DFT results

* CuPdO2 [Pmna]: r²SCAN CV,m at 50 K 12.4 J/(mol K), CV,m at 100 K 32.4 J/(mol K), CV,m at 200 K 60.8 J/(mol K), CV,m at 298 K 76.8 J/(mol K), CV,m at 600 K 92.8 J/(mol K), CV,m at 1000 K 97.2 J/(mol K)
* Gd3Sb5O12 [I-43m]: r²SCAN CV,m at 50 K 92 J/(mol K), CV,m at 100 K 204 J/(mol K), CV,m at 200 K 340 J/(mol K), CV,m at 298 K 406 J/(mol K), CV,m at 600 K 470 J/(mol K), CV,m at 1000 K 488 J/(mol K)
* La6Cu6O17 [P312]: r²SCAN CV,m at 50 K 110 J/(mol K), CV,m at 100 K 276 J/(mol K), CV,m at 200 K 490 J/(mol K), CV,m at 298 K 592 J/(mol K), CV,m at 600 K 684 J/(mol K), CV,m at 1000 K 708 J/(mol K)
* Mg2VO4 [I41/amd]: r2SCAN+U CV,m at 50 K 7.0 J/(mol K), CV,m at 100 K 35.7 J/(mol K), CV,m at 200 K 95.2 J/(mol K), CV,m at 298 K 127.4 J/(mol K), CV,m at 600 K 160.3 J/(mol K), CV,m at 1000 K 169.4 J/(mol K)
* Mo2O5 [Pmmn]: r2SCAN+U+rVV10 CV,m at 50 K 16.8 J/(mol K), CV,m at 100 K 51.8 J/(mol K), CV,m at 200 K 100.8 J/(mol K), CV,m at 298 K 127.4 J/(mol K), CV,m at 600 K 158.2 J/(mol K), CV,m at 1000 K 168.0 J/(mol K)
* La3YFe4O12 [Pm]: r2SCAN+U CV,m at 50 K 60 J/(mol K), CV,m at 100 K 172 J/(mol K), CV,m at 200 K 330 J/(mol K), CV,m at 298 K 404 J/(mol K), CV,m at 600 K 472 J/(mol K), CV,m at 1000 K 488 J/(mol K)
* AgWSbO6 [P-31c]: r²SCAN CV,m at 50 K 43.2 J/(mol K), CV,m at 100 K 79.2 J/(mol K), CV,m at 200 K 135.0 J/(mol K), CV,m at 298 K 169.2 J/(mol K), CV,m at 600 K 207.0 J/(mol K), CV,m at 1000 K 217.8 J/(mol K)
* AsPO4 [Pnma]: r2SCAN+rVV10 CV,m at 50 K 16.8 J/(mol K), CV,m at 100 K 41.4 J/(mol K), CV,m at 200 K 75.6 J/(mol K), CV,m at 298 K 97.8 J/(mol K), CV,m at 600 K 129.6 J/(mol K), CV,m at 1000 K 141.0 J/(mol K)
* AgSc(SeO4)2 [C2/m]: r²SCAN CV,m at 50 K 58 J/(mol K), CV,m at 100 K 114 J/(mol K), CV,m at 200 K 184 J/(mol K), CV,m at 298 K 222 J/(mol K), CV,m at 600 K 271 J/(mol K), CV,m at 1000 K 288 J/(mol K)
* Ca2MnTaO6 [P21/m]: r2SCAN+U CV,m at 50 K 24 J/(mol K), CV,m at 100 K 80 J/(mol K), CV,m at 200 K 158 J/(mol K), CV,m at 298 K 196 J/(mol K), CV,m at 600 K 233 J/(mol K), CV,m at 1000 K 243 J/(mol K)
* Sr2LaBiO6 [R-3]: r²SCAN CV,m at 50 K 55 J/(mol K), CV,m at 100 K 115 J/(mol K), CV,m at 200 K 183 J/(mol K), CV,m at 298 K 212 J/(mol K), CV,m at 600 K 239 J/(mol K), CV,m at 1000 K 245 J/(mol K)
* Sr2Hf3S8 [C2/m]: r2SCAN+rVV10 CV,m at 50 K 87 J/(mol K), CV,m at 100 K 182 J/(mol K), CV,m at 200 K 270 J/(mol K), CV,m at 298 K 298 J/(mol K), CV,m at 600 K 317 J/(mol K), CV,m at 1000 K 321 J/(mol K)
* CaMg2Ti2O7 [Cmc21]: r²SCAN CV,m at 50 K 18 J/(mol K), CV,m at 100 K 74 J/(mol K), CV,m at 200 K 175 J/(mol K), CV,m at 298 K 227 J/(mol K), CV,m at 600 K 277 J/(mol K), CV,m at 1000 K 290 J/(mol K)
* MgNiW2O8 [P1]: r2SCAN+U CV,m at 50 K 29 J/(mol K), CV,m at 100 K 83 J/(mol K), CV,m at 200 K 169 J/(mol K), CV,m at 298 K 217 J/(mol K), CV,m at 600 K 271 J/(mol K), CV,m at 1000 K 288 J/(mol K)
* pyrite-type zinc diselenide (ZnSe2): r²SCAN CV,m at 50 K 30.0 J/(mol K), CV,m at 100 K 54.9 J/(mol K), CV,m at 200 K 68.4 J/(mol K), CV,m at 298 K 71.7 J/(mol K), CV,m at 600 K 74.1 J/(mol K), CV,m at 1000 K 74.7 J/(mol K)
* ZnTe [F-43m]: r2SCAN+rVV10 CV,m at 50 K 20.6 J/(mol K), CV,m at 100 K 36.8 J/(mol K), CV,m at 200 K 46.0 J/(mol K), CV,m at 298 K 48.0 J/(mol K), CV,m at 600 K 49.4 J/(mol K), CV,m at 1000 K 49.8 J/(mol K); vs experiment: heat capacity 51 J/(mol K) (sphalerite, 298 K)
* MnAlF5 [C2/c]: r2SCAN+U CV,m at 50 K 25.2 J/(mol K), CV,m at 100 K 63.7 J/(mol K), CV,m at 200 K 114.8 J/(mol K), CV,m at 298 K 140.0 J/(mol K), CV,m at 600 K 163.8 J/(mol K), CV,m at 1000 K 170.8 J/(mol K)
* K6CoSe4 [P63mc]: r2SCAN+rVV10 CV,m at 50 K 123 J/(mol K), CV,m at 100 K 214 J/(mol K), CV,m at 200 K 257 J/(mol K), CV,m at 298 K 266 J/(mol K), CV,m at 600 K 273 J/(mol K), CV,m at 1000 K 274 J/(mol K)
* Pb7SnTe8 [Fm-3m]: r2SCAN+rVV10 CV,m at 50 K 285 J/(mol K), CV,m at 100 K 363 J/(mol K), CV,m at 200 K 390 J/(mol K), CV,m at 298 K 395 J/(mol K), CV,m at 600 K 398 J/(mol K), CV,m at 1000 K 398 J/(mol K)
* Hf2TeS6 [C2/m]: r2SCAN+rVV10 CV,m at 50 K 56.7 J/(mol K), CV,m at 100 K 121.5 J/(mol K), CV,m at 200 K 185.4 J/(mol K), CV,m at 298 K 205.2 J/(mol K), CV,m at 600 K 219.6 J/(mol K), CV,m at 1000 K 222.3 J/(mol K)
* Ti2Pt2InBi [I-42d]: r²SCAN CV,m at 50 K 48.0 J/(mol K), CV,m at 100 K 100.2 J/(mol K), CV,m at 200 K 133.8 J/(mol K), CV,m at 298 K 142.2 J/(mol K), CV,m at 600 K 147.6 J/(mol K), CV,m at 1000 K 148.8 J/(mol K)
* CoMn4O8 [C2/m]: r2SCAN+U CV,m at 50 K 21 J/(mol K), CV,m at 100 K 68 J/(mol K), CV,m at 200 K 172 J/(mol K), CV,m at 298 K 234 J/(mol K), CV,m at 600 K 296 J/(mol K), CV,m at 1000 K 315 J/(mol K)
* BaMgBiF [P4/nmm]: r2SCAN+rVV10 CV,m at 50 K 38.0 J/(mol K), CV,m at 100 K 68.4 J/(mol K), CV,m at 200 K 89.2 J/(mol K), CV,m at 298 K 94.8 J/(mol K), CV,m at 600 K 98.4 J/(mol K), CV,m at 1000 K 99.2 J/(mol K)
* CoTeSe2 [P21/m]: r2SCAN+rVV10 CV,m at 50 K 34.8 J/(mol K), CV,m at 100 K 67.2 J/(mol K), CV,m at 200 K 89.2 J/(mol K), CV,m at 298 K 94.8 J/(mol K), CV,m at 600 K 98.4 J/(mol K), CV,m at 1000 K 99.2 J/(mol K)